* CaPdTl [P-62m]: PBEsol, quasi-harmonic to first order, at constant pressure heat capacity at constant pressure at 300 K by PBEsol 76.2 J/(mol K)
* GaGeHSr [#156]: PET-OMAD-S (machine-learned potential) frequency of the lowest Γ-point optical mode (negative values denote imaginary frequencies) 112.5 1/cm, α<sub>V</sub>/3 (300 K) 20.95 ppm/K, basal-plane linear expansion coefficient α<sub>⊥</sub> at 300 K 6.038 ppm/K, α<sub>c</sub> at 300 K 50.78 ppm/K, Grüneisen γ(300 K) 1.646, constant-pressure heat capacity at 300 K 80.24 J/(mol K)
* tetragonal palladous oxide (PdO): PBE entropy at 298.15 K 42.64 J/(mol K) [observed: standard entropy = 38.9 J/(mol K) (298.15 K)]
* Pd8Pt11Zn5 [P4/mmm]: a learned potential, harmonic, at constant volume, on a structure that the potential relaxed and DFT didn't lattice specific heat C<sub>v</sub> at 298 K (harmonic phonons, ML potential) 574 J/(mol K)
* Ag<sub>2</sub>LiSi [#225]: PET-OMAD-S (machine-learned potential) frequency of the lowest Γ-point optical mode (negative values denote imaginary frequencies) 99.02 1/cm, α<sub>V</sub>/3 (300 K) 22.67 ppm/K, Grüneisen γ(300 K) 2.319, constant-pressure heat capacity at 300 K 95.76 J/(mol K), entropy at 298.15 K 139.04 J/(mol K)
* AcC<sub>6</sub> [#191]: PBEsol, harmonic ratio of upper to lower edge frequency of the lowest phonon band gap (PBEsol, 1 if no gap) 1, phonon zero-point energy (ZPE) with the PBEsol functional 139.1 meV atom⁻¹, phonon entropy at 298 K calculated with the PBEsol functional 87.5 J/(mol K)
* SbTeTh [#129]: PBEsol, harmonic phonon entropy at 298 K calculated with the PBEsol functional 133.8 J/(mol K), lowest cell-doubling zone-boundary phonon frequency from PBEsol (imaginary frequencies given as negative) 29 1/cm, ω<sub>max</sub>(Γ) (PBEsol, no NAC) 154 1/cm, average phonon wavenumber in GGA-PBEsol 102 1/cm, phonon zero-point energy (ZPE) with the PBEsol functional 18.9 meV atom⁻¹, ratio of upper to lower edge frequency of the lowest phonon band gap (PBEsol, 1 if no gap) 1
* ILa<sub>2</sub>Os<sub>2</sub> [#194], element: Os: PBEsol, harmonic ratio of upper to lower edge frequency of the lowest phonon band gap (PBEsol, 1 if no gap) 1, phonon zero-point energy (ZPE) with the PBEsol functional 15.3 meV atom⁻¹, phonon entropy at 298 K calculated with the PBEsol functional 251.0 J/(mol K), average Os vibrational frequency (PBEsol) 76 1/cm, mean force constant of Os (PBEsol) 80 N/m, DFT-PBEsol per-axis ⟨u²⟩^(1/2) of Os at T = 0 K 0.0388 Å
* BaCu2S2 [I4/mmm], element: Cu: PET-MAD, harmonic (on a structure that the potential relaxed and DFT didn't) upper-to-lower edge frequency ratio of the lowest phonon band gap (machine-learning potential, 1 if no gap) 1, zero-point energy from a machine-learned potential 26.6 meV atom⁻¹, vibrational contribution to the entropy at T = 298 K (ML potential) 192.0 J/(mol K), lattice specific heat C<sub>v</sub> at 298 K (harmonic phonons, ML potential) 118.5 J/(mol K), Cu-projected average phonon frequency ⟨ω⟩ (ML potential) 93 1/cm, single-axis rms vibrational amplitude of copper at 298 K with a machine learning interatomic potential 0.134 Å
* Al<sub>2</sub>CuPt [#187]: PET-OMAD-S (machine-learned potential) entropy at 298.15 K 133.12 J/(mol K)
* NaAlSiS4 [I-4]: PBEsol, harmonic ratio of upper to lower edge frequency of the lowest phonon band gap (PBEsol, 1 if no gap) 1.03, phonon zero-point energy (ZPE) with the PBEsol functional 48.3 meV atom⁻¹, phonon entropy at 298 K calculated with the PBEsol functional 194.6 J/(mol K)
* AsO<sub>8</sub>PY<sub>2</sub> [#119]: PBEsol orientationally averaged electronic relative permittivity ε<sub>r</sub>,∞ 3.485, α<sub>V</sub>/3 (300 K) 4.367 ppm/K, basal-plane linear expansion coefficient α<sub>⊥</sub> at 300 K 3.848 ppm/K, α<sub>c</sub> at 300 K 5.407 ppm/K, Grüneisen γ(300 K) 0.764, constant-pressure heat capacity at 300 K 212.4 J/(mol K)
* AsNiSc<sub>2</sub> [#38]: r2SCAN, harmonic r2SCAN vibrational entropy at 298 K 124.4 J/(mol K), lowest r2SCAN phonon frequency at zone-boundary points q = G/2 (negative if imaginary) 36 1/cm, highest zone-centre mode frequency from r²SCAN, neglecting LO–TO splitting 257 1/cm, ⟨ω<sub>ph</sub>⟩ (r2SCAN) 177 1/cm, DFT-r2SCAN zero point energy 32.9 meV atom⁻¹, r2SCAN imaginary soft-mode frequency (most negative value, 0 if none) 0 1/cm
* Mo [Im-3m]: PBEsol α<sub>V</sub>/3 (300 K) 4.966 ppm/K, Grüneisen γ(300 K) 1.638, constant-pressure heat capacity at 300 K 23.79 J/(mol K), entropy at 298.15 K 28.77 J/(mol K) [observed: linear thermal expansion coefficient = 5.2 10⁻⁶/K (293 to 473 K), Grüneisen parameter = 1.57 (bcc), heat capacity = 23.8 J/(mol K) (polycrystal, 290 K, Bunsen ice calorimeter), standard entropy = 6.83 cal/(mol K) (298 K, low-temperature calorimetry)]
* YZn [#166]: PBEsol α<sub>V</sub>/3 (300 K) 12.40 ppm/K, Grüneisen γ(300 K) 1.298, constant-pressure heat capacity at 300 K 50.66 J/(mol K), entropy at 298.15 K 84.28 J/(mol K)
* RbKH2 [P4/mmm]: PBE (remark: doubtful) α<sub>V</sub>/3 (300 K) 42.60 ppm/K, Grüneisen γ(300 K) 1.243, constant-pressure heat capacity at 300 K 82.56 J/(mol K), entropy at 298.15 K 118.24 J/(mol K)